First-principles data

At the r²SCAN+rVV10 level, La6SbTe5 (space group C2/m) shows a volume of the unit cell of 814.1 Å³, a number of formula units Z of 2 and a volume per atom of 33.92 Å³.
According to SevenNet-l3i5 (machine-learned potential), InBiF4 (space group Cmmm) has a unit-cell volume of 260.9 Å³ and a number of formula units Z of 2.
At the PBE level, InGaPAs (space group Cm) shows a cell volume V (16 atoms) of 400.0 Å³.
At the LAK level, In4As3Bi (space group P-43m) shows a unit-cell volume (Z = 1) of 261.9 Å³.
According to r²SCAN, Na4MgZnSi2O8 (space group P1) has a volume of the conventional unit cell of 200.0 Å³ and a number of formula units Z of 1.
According to r²SCAN, MgBePb2P2As2 (space group P1) has a conventional cell volume of 198.4 Å³ and a number of formula units Z of 1.
At the PBEsol level, Ca3SSe2 (space group Immm) shows a cell volume V of 292.4 Å³, a number of formula units Z of 2 and a volume per atom of 24.37 Å³.
At the PBEsol level, CoPt2NiSi4 (space group Pm) shows a cell volume V (8 atoms) of 106.1 Å³ and a volume per atom of 13.26 Å³.
According to PBE, Y2BiO2 (space group I4/mmm) has a unit cell volume of 205.2 Å³ and a number of formula units Z of 2.
According to r²SCAN, gamma-silicon nitride (space group Fd-3m) has a conventional cell volume of 461.9 Å³ and a number of atoms in the cell of 56.
At the MACE-MPA-0 (machine-learned potential) level, InAl7N5As3 (space group Pm) shows a volume of the unit cell of 243.4 Å³ and a number of atoms in the cell of 16.
At the PBE level, 2H-silicon carbide shows a unit-cell volume of 41.99 Å³, a number of atoms in the cell of 4 and a volume per atom of 10.50 Å³.